First-principles data

With r²SCAN, we obtain for Ba3NbO6 [P1] a conventional cell volume of 175.0 Å³, a number of atoms in the cell of 10 and a volume per atom of 17.50 Å³.
Calculations on ordered Ba0.5Sr0.5TiO3 [Fm-3m] with rVV10 yield a conventional cell volume (40 atoms) of 510.1 Å³.
With PET-OMat-S (machine-learned potential), we obtain for TiTe4 [P4/mcc] a conventional cell volume of 294.9 Å³, a number of atoms in the cell of 10 and a volume per atom of 29.49 Å³.
Calculations on Mn2FeCoP4 [I-4] with PBEsol yield a conventional cell volume of 244.8 Å³ and a number of atoms in the cell of 16.
With r²SCAN, we obtain for La4Y5 [I4/mmm] a conventional cell volume (18 atoms) of 643.9 Å³.
Calculations on α-copper indium selenide with r²SCAN yield a conventional cell volume of 393.3 Å³ and a number of atoms in the cell of 16.
With r²SCAN, we obtain for LiCu2Rh3S6 [R-3] a conventional cell volume (hexagonal axes, Z = 3) of 546.3 Å³.
Calculations on V2RuIrRh8 [C2/m] with PBEsol yield a conventional cell volume of 321.0 Å³ and a number of atoms in the cell of 24.
Calculations on Cu4Al3GaO8 [C2/m] with PBEsol yield a conventional cell volume of 325.9 Å³ and a number of formula units Z of 2.
Calculations on AlBP2 [P-6m2] with LDA yield a conventional cell volume (Z = 1) of 77.35 Å³ and a volume per atom of 19.34 Å³.
With PET-MAD-S 1.6 (machine-learned potential), we obtain for InAl2N3 [Cm] a conventional cell volume (Z = 4) of 287.3 Å³ and a volume per atom of 11.97 Å³.
With r²SCAN+rVV10, we obtain for Li2SbBr6 [Pnnm] a conventional cell volume (Z = 2) of 485.5 Å³.